DFT results

Formula, Space group, Functional, Result
Nb36PtSi23, Pmm2, r2SCAN, bulk elastic modulus 205 GPa
TaPt9Ga2, P4/mmm, r2SCAN, bare plasma frequency ω_pl 2.73 eV; rms Fermi velocity ⟨v_F²⟩^(1/2) 3.26 ×10⁵ m/s; product of electrical resistivity ρ and carrier mean free path λ 23.3 ×10⁻¹⁶ Ω m²; smallest principal plasma frequency 2.68 eV; ħω_p (max) 2.84 eV; product of bulk resistivity and mean free path (ρ_0λ) along the optimal axis 22.8 ×10⁻¹⁶ Ω m²
Pnma CaMnO3(010) on Cm AlGa3N4(010) [wurtzite (11-20)], -, r2SCAN+rVV10 with HSE06 band edges, valence band discontinuity ΔE_v (positive if higher in CaMnO3) -0.699 eV; conduction band discontinuity ΔE_c (positive if higher in CaMnO3) -2.52 eV
PtAsSe, P213, r2SCAN, bare plasma frequency ω_pl 3.98 eV; rms Fermi velocity ⟨v_F²⟩^(1/2) 4.64 ×10⁵ m/s; product of electrical resistivity ρ and carrier mean free path λ 15.4 ×10⁻¹⁶ Ω m²